potassium chlorite(201) (No. 63)
functional: DFT (r2SCAN)
remark: may be polar
surface energy: 0.14 J/m2

TiMoB4(011) (No. 71)
functional: DFT (r2SCAN)
surface energy: 2.07 J/m2

NiPtPb2(11-20) (No. 164), spin polarisation off
functional: DFT (r2SCAN)
surface energy: 0.91 J/m2

Cd2Si2AsP3(001) (No. 5)
functional: DFT (r2SCAN)
surface energy: 0.85 J/m2